First-principles data

I41md TaP(001) on Fm-3m TaN(100) | r2SCAN+rVV10 | shortest nearest-neighbor distance across the interface 2.07 Å
film of cubic NiAl(110) on rhombohedral Al<sub>2</sub>O<sub>3</sub>(01-12), lattice match 2 | r2SCAN+rVV10 | shortest nearest-neighbor distance across the interface 1.87 Å | interface dipole barrier 1.18 eV
film of cubic TaIr<sub>3</sub>(100) on GaSe(0001) (P6<sub>3</sub>/mmc) | r2SCAN+rVV10 | shortest nearest-neighbor distance across the interface 2.48 Å | interface dipole barrier 0.587 eV
Im-3 CoSb3(110) on Fd-3m C(110), fit 2 | r2SCAN+rVV10 | shortest nearest-neighbor distance across the interface 2.02 Å
film of cubic Ir(110) on cubic La<sub>2</sub>Hf<sub>2</sub>O<sub>7</sub>(110) | r2SCAN+rVV10 | shortest nearest-neighbor distance across the interface 2.01 Å | interface dipole barrier 1.80 eV
P63/mmc PtSb(10-10) on C2/c Ta2O5(110) | r2SCAN+rVV10 | shortest nearest-neighbor distance across the interface 2.13 Å | interface dipole barrier -0.0979 eV
Fdd2 Sr3P4(100) on Pa-3 PtP2(100), fit 2 | r2SCAN+rVV10 | shortest nearest-neighbor distance across the interface 2.15 Å | interface dipole barrier -1.22 eV
film of orthorhombic NbB(010) on monoclinic BiO<sub>2</sub>(001) | r2SCAN+rVV10 | shortest nearest-neighbor distance across the interface 1.78 Å | interface dipole barrier -1.45 eV
film of orthorhombic Ir<sub>2</sub>Si(010) on cubic ZnS(110) | r2SCAN+rVV10 | shortest nearest-neighbor distance across the interface 2.36 Å | interface dipole barrier 0.0333 eV
film of fcc Pd(111) on hexagonal perovskite Ba<sub>5</sub>Nb<sub>4</sub>O<sub>15</sub>(0001) | r2SCAN+rVV10 | shortest nearest-neighbor distance across the interface 2.40 Å | interface dipole barrier 2.33 eV
film of monoclinic CoGe(001) on orthorhombic CoAsS(010) | r2SCAN+rVV10 | shortest nearest-neighbor distance across the interface 2.16 Å
film of SiO<sub>2</sub>(101) (P4<sub>1</sub>2<sub>1</sub>2) on orthorhombic PbO(100) | r2SCAN+rVV10 | shortest nearest-neighbor distance across the interface 2.32 Å
film of cubic ZrRh<sub>3</sub>(110) on chalcopyrite MgGeP<sub>2</sub>(110) | r2SCAN+rVV10 | shortest nearest-neighbor distance across the interface 2.23 Å | interface dipole barrier -0.33 eV
film of rhombohedral Bi(01-12) on γ-AgI(110), lattice match 3 | r2SCAN+rVV10 | shortest nearest-neighbor distance across the interface 2.93 Å | interface dipole barrier -0.941 eV
film of fcc Pt(111) on triclinic In<sub>4</sub>Sn<sub>3</sub>O<sub>12</sub>(001) | r2SCAN+rVV10 | shortest nearest-neighbor distance across the interface 2.04 Å | interface dipole barrier -0.10 eV
film of fcc Ni(111) on thortveitite-type In<sub>2</sub>Si<sub>2</sub>O<sub>7</sub>(010) | r2SCAN+rVV10 | shortest nearest-neighbor distance across the interface 1.99 Å | interface dipole barrier 0.545 eV